Calculated properties

Formula	Space group	Functional	Remark	Result
Ga2Al2Te3S3	Cm, monoclinic	rVV10	-	cell volume V 503.8 Å³; number of atoms in the cell 20
Mn2(NH3)(NH2)N	P-1, triclinic	r2SCAN+rVV10	-	cell volume V (Z = 2) 164.2 Å³
VPdSi	P4/nmm, tetragonal	MACE-MPA-0 (machine-learned potential)	-	unit-cell volume 85.15 Å³; number of atoms in the cell 6; volume per atom 14.19 Å³
TaNi3	Pm-3n, cubic	LDA	-	volume of the conventional unit cell 94.38 Å³; number of formula units Z 2
Cs2Sb	Pnma	revPBE	it relaxed far from the starting structure	conventional cell volume (24 atoms) 1314 Å³
Cu3FeSe4	P-43m, cubic	r²SCAN	-	unit cell volume (8 atoms) 168.9 Å³
Pt2CdGa3	Pn-3m, cubic	PET-OMAD-S (machine-learned potential)	-	cell volume V 221.1 Å³; number of formula units Z 2; volume per atom 18.42 Å³
Ir3NiGeSi3	Pm, monoclinic	PBEsol	-	cell volume V (8 atoms) 111.9 Å³; volume per atom 13.99 Å³